With DFT (LDA), we obtain for SbTe₂Se₃ in No. 6 (remark: doubtful: it includes the strain energy of another functional's geometry) a mixing enthalpy with respect to P2/m SbTe₅ and P2/m SbSe₅ of -29.40 meV per atom.